DFT results

Compound, Space group, System, Method, Remark, Result
orthorhombic Hf₄AuGa₃, #25, -, r2SCAN, -, reflectivity for light of wavelength 450 nm 38 %; reflectivity for light of wavelength 550 nm 45 %; reflectivity for light of wavelength 633 nm 52 %; reflectivity for light of wavelength 650 nm 53 %
monoclinic Cs₃Rb₂OsO₆, #12, -, r2SCAN, -, electron occupation of the 2p subshell per oxygen atom 5.0; DOS-weighted average of E − E_VBM over occupied O 2p states -3.29 eV
wurtzite GaN, #186, complex formed by Li incorporated on the Ga sublattice and P incorporated on the N sublattice, HSE06, Li_Ga–P_N(+4) can rearrange into a lower defect; Li_Ga–P_N(+4) has rearranged away from the named sites; Li_Ga–P_N can rearrange into a lower defect, metastable (4+/3+) charge transition level above the VBM 1.75 eV; metastable (4+/3+) charge transition level below the CBM 1.44 eV
orthorhombic TaPd₃Si₅, #44, -, LDA, -, mean density of states in a window of roughly ±0.2 eV centred on EF 0.479 states/eV per atom
hexagonal Li₄Ca(O₂)₃, #188, -, HSE06, -, computed minimum vertical gap between the valence and conduction bands 3.98 eV
Ag4CoF7, P-1, -, r2SCAN+U, -, formation energy -1.49 eV per atom
hexagonal BaAgSb, #194, missing Ba atom, r2SCAN+rVV10 with HSE06 band edges, -, (0/1-) charge transition level above the VBM 0.01 eV; (0/1-) charge transition level below the CBM 0.50 eV; (1-/2-) charge transition level above the VBM 0.02 eV; (1-/2-) charge transition level below the CBM 0.48 eV
NiGa2Se4, P-3m1, at 600 K, r2SCAN+rVV10, -, 100 × F_cubic/F_harmonic at classical thermal displacements 26; Γ_4ph as a percentage of Γ_total for heat-carrying phonons 9; 100 × κC/(κP + κC) 2
Cmcm Ta3N5(110) on Pnma CaTiO3(010), -, -, r2SCAN+rVV10, -, interface separation energy 1.82 J/m^2; shortest interfacial contact distance 1.93 Å; dipole-induced potential shift at the interface 0.38 eV
zincblende CdS, -, Y incorporated on the Cd sublattice, DD-RSH-CAM, further charges may be stable, (1+/0) charge transition level above the VBM 2.66 eV; (1+/0) charge transition level below the CBM 0.03 eV
MgNb4O10, P1, -, r2SCAN shifted to the HSE06 gap, -, static refractive index n(0) 2.74; high-frequency dielectric constant ε∞ 7.49; RI at 589 nm 2.79; optical birefringence (λ → ∞) 0.621; refractive-index anisotropy at 589 nm 0.541; energy at which direct absorption first reaches 1 per micrometre 1.33 eV
tetragonal LiBO₂, -, Mn incorporated on the Li sublattice, r2SCAN with HSE06 band edges, further charges may be stable, (3+/2+) charge transition level above the VBM 0.28 eV; (3+/2+) charge transition level below the CBM 8.93 eV; (2+/1+) charge transition level above the VBM 1.88 eV; (2+/1+) charge transition level below the CBM 7.33 eV; (1+/0) charge transition level above the VBM 6.81 eV; (1+/0) charge transition level below the CBM 2.41 eV
monoclinic CdHgZn₂Se₄, #8, uniaxially strained by +1% along [100], HSE06, without LO-TO splitting, top zone-centre optical mode 205 cm⁻¹
trigonal SrHf(AsO₄)₂, #147, -, r2SCAN shifted to the HSE06 gap, -, index of refraction at 589 nm for light polarized perpendicular to the c-axis 1.74; refractive index n in the crystallographic c direction at λ = 589 nm 1.78
trigonal BaCa₃Al₈, #156, -, r2SCAN, -, ρλ product along the least favorable axis 23.3 ×10⁻¹⁶ Ω m²
Cu2CrTe3, C2/m, -, r2SCAN, -, shear modulus μ 22 GPa; Young's modulus (Y) 56 GPa